Computed values

A Mo substitutional on vanadium (Mo(V)) in RbCu2VS4 (Ama2) was studied in r2SCAN with HSE06 band edges (remark: further charges may be stable), where its (+/0) thermodynamic transition level above the valence band edge equals 1.28 eV and its (+/0) thermodynamic transition level below the conduction band edge equals 0.86 eV.